HISS gives ZrSnS₄ [No. 11] a theoretical band gap of 2.3 eV.
r2SCAN meta-GGA predicts that CuPtTeO6 [C2/c] (at 600 K) has a frequency below which heat is carried (50%) of 70 cm-1 and a frequency below which heat is carried (90%) of 201 cm-1.
at 1550 nm, r²SCAN carried to HSE06's gap by Miller's rule gives LiNbO2 [R3m] (wavelength: 1550) a largest phase-matched effective d at 1550 nm of 46.32 pm/V, a phase-matched d²/n³ at 1550 nm of 72.48 pm²/V², a powder's d at 1550 nm of 38.84 pm/V and a largest d for like polarisations at 1550 nm of 56.27 pm/V.
r²SCAN+U gives AgNi3O2F6 [P-3m1] a magnetic moment of 0.2 μB/atom.
r2SCAN meta-GGA gives ordered Mg₀.₅Zn₀.₅Cu [No. 225] a permittivity at 633 nm (ε1) of -11 and a permittivity at 633 nm (ε2) of 3.5.
r²SCAN+rVV10 predicts that C₁₀H₁₀MnN₈O₆ [No. 2] has a hole mass (along a) of 16 m_e.
r²SCAN+rVV10 predicts that Cd(NH2)I [Pmma] has a nearest neighbours (N–H) of 1.02 Å, a nearest neighbours (Cd–N) of 2.14 Å and a nearest neighbours (H–I) of 2.92 Å.
r2SCAN meta-GGA gives MnRuSi2 [P4/mmm] a field gradient Vzz (Mn) of 0.63 ×10²¹ V/m², a field gradient's asymmetry (Mn) of 0.00, a quadrupole coupling size (Mn) of 5.03 MHz, a highest NQR line (Mn) of 1.51 MHz, a field gradient Vzz (Ru) of 0.54 ×10²¹ V/m² and a field gradient's asymmetry (Ru) of 0.00.
HSE06 hybrid DFT gives CsZrSe₂F [No. 11] a theoretical band gap of 2.0 eV.
r2SCAN meta-GGA gives Sc₂GeS [No. 166] a bulk modulus of 86 GPa.
r2SCAN meta-GGA predicts that Ca₃Pb [No. 221] has a bulk modulus of 30 GPa.
r²SCAN+U shifted to the HSE06 gap gives Na2UO2(BO3) [Cmcm] a refractive index at 589 nm (along a) of 1.85, a refractive index at 589 nm (along b) of 1.73 and a refractive index at 589 nm (along c) of 1.73.
r²SCAN+rVV10 gives C₁₃H₁₄OS [No. 2] an electron density of states mass of 2.4 m_e, an effective density of conduction states at 300 K of 9.1e+19 per cm³, a distance to the next conduction band of 0.33 eV, a hole mass of 13 m_e, a hole density of states mass of 11 m_e and an effective density of valence states at 300 K of 9.7e+20 per cm³.
r2SCAN meta-GGA gives Cs₂ZnSiO₄ [No. 36] a distance to the next valence band of 0.01 eV.
r2SCAN meta-GGA gives Fe₂Rh₅Ir₂ [No. 2] a plasma frequency of 2.93 eV, a rms Fermi velocity of 2.08 ×10⁵ m/s, a resistivity times mean free path of 13.1 ×10⁻¹⁶ Ω m², a lowest plasma frequency of 2.71 eV, a highest plasma frequency of 3.23 eV and a resistivity times mean free path along best axis of 11.5 ×10⁻¹⁶ Ω m².
r2SCAN meta-GGA predicts that WSeO₆ [No. 148] has a volume of 11 Å³/atom.
r2SCAN meta-GGA predicts that BaB₄O₇ [No. 31] has a volume of 9 Å³/atom.
r²SCAN+rVV10 predicts that ZrMnP₂S [No. 11] has a formation energy of -1.1 eV/atom.
r²SCAN with spin–orbit coupling predicts that electrons in α-NbO2 [I41/a] (remark: The undoped crystal's own electrons and holes change the coefficient by 10 μV/K or more up to 10¹⁹ per cm³ at 600 K and up to 10²⁰ at 900 K, and the second set's often at heavier doping and lower temperature too. Those values hang on the gap, and on giving electrons and holes the same relaxation time. r2SCAN usually makes a gap too narrow. HSE06 gives these bands a gap of 1.49 eV) has a Seebeck coefficient at 900 K (doping 1e+18 per cm³) of -219 μV/K, a Seebeck coefficient at 900 K (doping 1e+19 per cm³) of -278 μV/K, a Seebeck coefficient at 900 K (doping 1e+20 per cm³) of -394 μV/K and a Seebeck coefficient at 900 K (doping 1e+21 per cm³) of -228 μV/K.
AMSET without the carriers' screening of phonons (r²SCAN's bands fitted to HSE06's, with spin-orbit coupling) gives BaAg₂GeS₄ [No. 152] a share of polar phonons in the pure crystal's scattering of holes at 900 K of 98 %, a ratio of the best axis's peak power factor with holes at 900 K by AMSET to the worst axis's at that doping of 1.2, a peak power factor with holes at 900 K by AMSET along the best axis of 1.4 μW/(cm K²), a conductivity with 10¹⁹ holes per cm³ at 900 K by AMSET of 5 S/cm and a mobility with 10¹⁹ holes per cm³ at 900 K by AMSET of 3 cm²/(V s).
r²SCAN+rVV10 gives Rb2Ce2PaSe6 [C2/m] an other spins edge below the valence band top of 0.19 eV and an other spins edge above the conduction band bottom of 0.14 eV.
Experiment gives MgB12 (phase not stated) a density of 2.44 g/cm³ (pycnometry). r2SCAN meta-GGA gives MgB12 [Fm-3m] an energy above hull of 90 meV/atom, a cohesive energy of 5.86 eV/atom and a density of 2.50 g/cm³.
MACE-MPA-0 (machine-learned potential) gives ZrGa2Al [I-4m2] a formation energy of -0.5 eV/atom.
r2SCAN meta-GGA predicts that TaMoW₃ [No. 107] has a formation energy of -0.1 eV/atom.
HSE06+BSE predicts that CIN [R3m] (at 4 GPa) has a binding energy of the lowest direct exciton of 1.000 eV, an energy of the lowest bright exciton of 4.481 eV and a refractive index at 589 nm with excitons of 2.237.
r2SCAN meta-GGA predicts that ScMgPdAl [No. 216] has a states at the Fermi level per eV per atom of its element (Sc 3d) of 0.53, a states at the Fermi level per eV per atom of its element (Pd 4d) of 0.089 and a states at the Fermi level per eV per atom of its element (Al 3p) of 0.13.
r²SCAN shifted to the HSE06 gap with spin–orbit coupling predicts that CsCaBiCl₆ [No. 149] has a refractive index at long wavelengths of 1.76, an electronic permittivity of 3.10, a refractive index at 589 nm of 1.82, a birefringence at long wavelengths of 0.014, a birefringence at 589 nm of 0.017 and a Abbe number of 17.
r²SCAN+U+rVV10 predicts that Ni(N2H5)2(SO4)2 [P-1] has a density of 2.54 g/cm³.
DFT (PBEsol) predicts that AuBiO4 [I-4] (remark: doubtful) has a hole mass (harmonic mean over directions) of 2.099 m_e.
r2SCAN meta-GGA gives Ni₂IrPd [No. 166] a mean interband ε2 from 800 to 2500 nm of 75.
r²SCAN+rVV10 gives Li₄Pa₃Se₈ [No. 166] an energy above hull of 71 meV/atom, a cohesive energy of 4.73 eV/atom, a density of 5.62 g/cm³ and a formation energy with spin-orbit coupling of -1.485 eV/atom.
r2SCAN meta-GGA predicts that ordered Sr₀.₅Ca₀.₅ZnGa [No. 164] has a field gradient Vzz (Ga) of 9.48 ×10²¹ V/m², a field gradient's asymmetry (Ga) of 0.00, a quadrupole coupling size (Ga) of 39.2 MHz and a highest NQR line (Ga) of 19.6 MHz.